Computed values

According to r2SCAN meta-GGA, ScRu2Sn2 (Pmmn) has a calculated SOC-corrected band gap of 0.00 eV. According to r2SCAN meta-GGA, CeO4Pa (I41/amd, no. 141) has a calculated SOC-corrected band gap of 0.00 eV. According to r2SCAN meta-GGA, GaSbV6 (Amm2, no. 38) has a calculated SOC-corrected band gap of 0.00 eV. According to r2SCAN meta-GGA, La2Au6Ga (P-3m1) has a calculated SOC-corrected band gap of 0.00 eV.